Computed values

According to PBEsol, AlAuO$_2$ (Pna2$_1$) has a unit cell volume of 219.2 Å³ and a number of atoms in the cell of 16. According to r2SCAN, W$_2$AlLiO$_8$ (P-3m1) has a unit cell volume of 151.7 Å³ and a number of formula units Z of 1. According to WC, L12 Al$_3$Zr (Pm-3m) has a unit cell volume of 67.59 Å³ and a number of formula units Z of 1. At the r2SCAN+rVV10 level, Pt$_3$V (Pm-3m) shows a unit cell volume (4 atoms) of 58.97 Å³.